Simulation summary

Compound  Space group  System  Method  Mean isomer shift against Ir metal [mm/s]
tetragonal YHf4Ir5  P4/mmm, no. 123  iridium-193 Mössbauer spectra  r2SCAN meta-GGA  1.26
orthorhombic Cr2Co3Ir3  Amm2, no. 38  iridium-193 Mössbauer spectra  r2SCAN meta-GGA  1.10
monoclinic ZrTiIr2Sb2  Pm, no. 6  iridium-193 Mössbauer spectra  r2SCAN meta-GGA  0.43
tetragonal Hf4Ir3Cu  I4/mmm, no. 139  iridium-193 Mössbauer spectra  r2SCAN meta-GGA  1.92